Computed values

F-43m ZnS(110) on Fm-3m PbS(110) by r²SCAN+rVV10 with HSE06 band edges → valence band discontinuity ΔE<sub>v</sub> (positive if higher in ZnS) -1.10 eV, conduction band discontinuity ΔE<sub>c</sub> (positive if higher in ZnS) 1.86 eV
orthorhombic CaZrO<sub>3</sub>(100)/tetragonal SnO<sub>2</sub>(100) heterointerface, fit 2 by r²SCAN+rVV10 with HSE06 band edges → valence band discontinuity ΔE<sub>v</sub> (positive if higher in CaZrO<sub>3</sub>) -0.0121 eV, conduction band discontinuity ΔE<sub>c</sub> (positive if higher in CaZrO<sub>3</sub>) 2.77 eV
tetragonal CuGaSe<sub>2</sub>(110)/tetragonal AlGaAs<sub>2</sub>(100) [zincblende (110)] heterointerface by r²SCAN+rVV10 with dielectric-dependent hybrid r²SCAN band edges (remark: not checked against measurements) → valence band discontinuity ΔE<sub>v</sub> (positive if higher in CuGaSe<sub>2</sub>) 0.02 eV, conduction band discontinuity ΔE<sub>c</sub> (positive if higher in CuGaSe<sub>2</sub>) -0.51 eV
hexagonal BN(0001)/monoclinic Ga<sub>2</sub>O<sub>3</sub>(100) heterointerface by r²SCAN+rVV10 with HSE06 band edges → valence band discontinuity ΔE<sub>v</sub> (positive if higher in BN) 1.41 eV, conduction band discontinuity ΔE<sub>c</sub> (positive if higher in BN) 2.76 eV
Pm-3m Na3OCl(110) on I-42d CuGaS2(110) by r²SCAN+rVV10 with HSE06 band edges → valence band discontinuity ΔE<sub>v</sub> (positive if higher in Na<sub>3</sub>OCl) -0.00500 eV, conduction band discontinuity ΔE<sub>c</sub> (positive if higher in Na<sub>3</sub>OCl) 1.47 eV
cubic ScPtSb(110)/orthorhombic In<sub>4</sub>Te<sub>3</sub>(010) heterointerface by r²SCAN+rVV10 with HSE06 band edges → valence band discontinuity ΔE<sub>v</sub> (positive if higher in ScPtSb) 0.74 eV, conduction band discontinuity ΔE<sub>c</sub> (positive if higher in ScPtSb) 1.05 eV
P3221 SiO2(10-10) on Cmc21 Gd3GaO6(110) by r²SCAN+rVV10 with HSE06 band edges (remark: 4f levels left out) → valence band discontinuity ΔE<sub>v</sub> (positive if higher in SiO<sub>2</sub>) -2.04 eV, conduction band discontinuity ΔE<sub>c</sub> (positive if higher in SiO<sub>2</sub>) 0.498 eV
palmierite-type Ba<sub>3</sub>P<sub>2</sub>O<sub>8</sub>(0001)/hexagonal MoTe<sub>2</sub>(0001) heterointerface by r²SCAN+rVV10 with HSE06 band edges → valence band discontinuity ΔE<sub>v</sub> (positive if higher in Ba<sub>3</sub>P<sub>2</sub>O<sub>8</sub>) -0.418 eV, conduction band discontinuity ΔE<sub>c</sub> (positive if higher in Ba<sub>3</sub>P<sub>2</sub>O<sub>8</sub>) 5.43 eV
orthorhombic antiperovskite Ba<sub>3</sub>GeO(010)/cubic Lu<sub>2</sub>O<sub>3</sub>(100) heterointerface by r²SCAN+rVV10 with HSE06 band edges → valence band discontinuity ΔE<sub>v</sub> (positive if higher in Ba<sub>3</sub>GeO) 4.29 eV, conduction band discontinuity ΔE<sub>c</sub> (positive if higher in Ba<sub>3</sub>GeO) -0.84 eV
P4/nmm BaHfN2(001) on P-4m2 HgCdTe2(001) [zincblende (100)] by r²SCAN+rVV10 with HSE06 band edges → valence band discontinuity ΔE<sub>v</sub> (positive if higher in BaHfN<sub>2</sub>) 0.964 eV, conduction band discontinuity ΔE<sub>c</sub> (positive if higher in BaHfN<sub>2</sub>) 2.67 eV
Pmc21 AlInN2(100) [wurtzite (11-20)] on Fddd Ag2SeO4(001) by r²SCAN+rVV10 with HSE06 band edges → valence band discontinuity ΔE<sub>v</sub> (positive if higher in AlInN<sub>2</sub>) 0.218 eV, conduction band discontinuity ΔE<sub>c</sub> (positive if higher in AlInN<sub>2</sub>) 0.699 eV
chalcopyrite AgAlTe<sub>2</sub>(101)/chalcopyrite AgGaTe<sub>2</sub>(101) heterointerface, fit 2 by r²SCAN+rVV10 (remark: not checked against measurements) → valence band discontinuity ΔE<sub>v</sub> (positive if higher in AgAlTe<sub>2</sub>) -0.23 eV, conduction band discontinuity ΔE<sub>c</sub> (positive if higher in AgAlTe<sub>2</sub>) 0.74 eV
P21/m HfSe3(101) on F-43m AlAs(110), fit 2 by r²SCAN+rVV10 with HSE06 band edges → valence band discontinuity ΔE<sub>v</sub> (positive if higher in HfSe<sub>3</sub>) 0.680 eV, conduction band discontinuity ΔE<sub>c</sub> (positive if higher in HfSe<sub>3</sub>) -0.473 eV
orthorhombic SrCaSi(001)/monoclinic Y<sub>2</sub>SiO<sub>5</sub>(11-1) heterointerface by r²SCAN+rVV10 with HSE06 band edges → valence band discontinuity ΔE<sub>v</sub> (positive if higher in SrCaSi) 5.03 eV, conduction band discontinuity ΔE<sub>c</sub> (positive if higher in SrCaSi) -0.69 eV
Pnma Sr2Si(100) on R-3c Al2O3(01-12) by r²SCAN+rVV10 with HSE06 band edges → valence band discontinuity ΔE<sub>v</sub> (positive if higher in Sr<sub>2</sub>Si) 4.61 eV, conduction band discontinuity ΔE<sub>c</sub> (positive if higher in Sr<sub>2</sub>Si) -2.79 eV
orthorhombic Sb<sub>2</sub>Se<sub>3</sub>(101)/anti-bixbyite Mg<sub>3</sub>P<sub>2</sub>(110) heterointerface by r²SCAN+rVV10 with HSE06 band edges → valence band discontinuity ΔE<sub>v</sub> (positive if higher in Sb<sub>2</sub>Se<sub>3</sub>) 0.22 eV, conduction band discontinuity ΔE<sub>c</sub> (positive if higher in Sb<sub>2</sub>Se<sub>3</sub>) -0.67 eV
C2/m AlNbO4(001) on P-3m1 Ge2Sb2Te5(0001) by r²SCAN+rVV10 with HSE06 band edges → valence band discontinuity ΔE<sub>v</sub> (positive if higher in AlNbO<sub>4</sub>) -3.64 eV, conduction band discontinuity ΔE<sub>c</sub> (positive if higher in AlNbO<sub>4</sub>) 1.15 eV
tetragonal HfO<sub>2</sub>(101)/trigonal La<sub>2</sub>O<sub>2</sub>S(0001) heterointerface by r²SCAN+rVV10 with HSE06 band edges → valence band discontinuity ΔE<sub>v</sub> (positive if higher in HfO<sub>2</sub>) -0.889 eV, conduction band discontinuity ΔE<sub>c</sub> (positive if higher in HfO<sub>2</sub>) 1.33 eV
rhombohedral RbErO<sub>2</sub>(0001)/cubic ZnGa<sub>2</sub>O<sub>4</sub>(111) heterointerface by r²SCAN+rVV10 with HSE06 band edges (remark: 4f levels left out) → valence band discontinuity ΔE<sub>v</sub> (positive if higher in RbErO<sub>2</sub>) 1.53 eV, conduction band discontinuity ΔE<sub>c</sub> (positive if higher in RbErO<sub>2</sub>) 2.20 eV
orthorhombic Y<sub>3</sub>TaO<sub>7</sub>(110)/cubic PbSe(111) heterointerface, fit 2 by r²SCAN+rVV10 with HSE06 band edges → valence band discontinuity ΔE<sub>v</sub> (positive if higher in Y<sub>3</sub>TaO<sub>7</sub>) -3.02 eV, conduction band discontinuity ΔE<sub>c</sub> (positive if higher in Y<sub>3</sub>TaO<sub>7</sub>) 1.74 eV
hexagonal ZnO(10-10)/orthorhombic InGaN<sub>2</sub>(010) [wurtzite (10-10)] heterointerface by r²SCAN+rVV10 with HSE06 band edges → valence band discontinuity ΔE<sub>v</sub> (positive if higher in ZnO) -0.919 eV, conduction band discontinuity ΔE<sub>c</sub> (positive if higher in ZnO) 0.00810 eV
orthorhombic Ba<sub>5</sub>Sb<sub>4</sub>(100)/cubic BaSe(100) heterointerface by r²SCAN+rVV10 with HSE06 band edges → valence band discontinuity ΔE<sub>v</sub> (positive if higher in Ba<sub>5</sub>Sb<sub>4</sub>) 1.49 eV, conduction band discontinuity ΔE<sub>c</sub> (positive if higher in Ba<sub>5</sub>Sb<sub>4</sub>) -0.463 eV
P-3m1 Mg3Sb2(0001) on Fm-3m HfO2(111) by r²SCAN+rVV10 with HSE06 band edges → valence band discontinuity ΔE<sub>v</sub> (positive if higher in Mg<sub>3</sub>Sb<sub>2</sub>) 4.56 eV, conduction band discontinuity ΔE<sub>c</sub> (positive if higher in Mg<sub>3</sub>Sb<sub>2</sub>) -0.35 eV
P42/nmc ZrO2(100) on F-43m InAs(110) by r²SCAN+rVV10 with HSE06 band edges → valence band discontinuity ΔE<sub>v</sub> (positive if higher in ZrO<sub>2</sub>) -3.29 eV, conduction band discontinuity ΔE<sub>c</sub> (positive if higher in ZrO<sub>2</sub>) 2.11 eV